Computed values

Within r2SCAN meta-GGA, GaZn4Ag2 (C2/m, No. 12) is found to have a unit cell volume of 224.4 Å³ and a number of atoms in the cell of 14.
Zn3Li (P63/mmc, No. 194) was studied in DFT (PBEsol), where its unit cell volume (Z = 2) equals 108.3 Å³.